formula	space group	method	result
AgCd2AlS4	I-42m	DFT-r2SCAN	powder d 7.33 pm/V; largest d with pump and harmonic polarised alike 10.0 pm/V; Miller ratio 0.089 pm/V
hexagonal SnCuLa₃S₇	P6₃, hexagonal	DFT-r2SCAN	powder d 5.98 pm/V; largest d with pump and harmonic polarised alike 6.83 pm/V; Miller ratio 0.031 pm/V
GeRuSe	Pmn21	DFT-r2SCAN	powder d 170 pm/V; largest d with pump and harmonic polarised alike 356 pm/V; Miller ratio 0.028 pm/V
monoclinic Ga₂Cu₂Te₃S	C2, monoclinic	DFT-r2SCAN	powder d 106 pm/V; largest d with pump and harmonic polarised alike 156 pm/V; Miller ratio 0.117 pm/V
trigonal CuYSeS	P3m1, trigonal	DFT-r2SCAN	powder d 24.0 pm/V; largest d with pump and harmonic polarised alike 54.0 pm/V; Miller ratio 0.067 pm/V
orthorhombic CdMgSe₂	Pmc2₁, orthorhombic	DFT-r2SCAN	powder d 6.29 pm/V; largest d with pump and harmonic polarised alike 11.8 pm/V; Miller ratio 0.090 pm/V
tetragonal In₂TeSe₂	I4₁md, tetragonal	DFT-r2SCAN	powder d 6.66 pm/V; largest d with pump and harmonic polarised alike 15.8 pm/V; Miller ratio 0.055 pm/V
CuAlCl4	P-42c	DFT-r2SCAN	powder d 0.90 pm/V; largest d with pump and harmonic polarised alike 1.23 pm/V; Miller ratio 0.129 pm/V
half-Heusler LiMgBi	F-43m	DFT-r2SCAN	powder d 65.7 pm/V; largest d with pump and harmonic polarised alike 89.7 pm/V; refractive index 3.123; Miller ratio 0.098 pm/V
monoclinic Sn₄Se₃S	Pm, monoclinic	DFT-r2SCAN	powder d 8.89 pm/V; largest d with pump and harmonic polarised alike 14.1 pm/V; Miller ratio 0.004 pm/V
rhombohedral ZnCdSe₂	R3m, rhombohedral	DFT-r2SCAN	powder d 22.7 pm/V; largest d with pump and harmonic polarised alike 42.3 pm/V; Miller ratio 0.133 pm/V
orthorhombic TeO₂	Pmc2₁, orthorhombic	DFT-r2SCAN	powder d 9.42 pm/V; largest d with pump and harmonic polarised alike 15.3 pm/V; Miller ratio 0.174 pm/V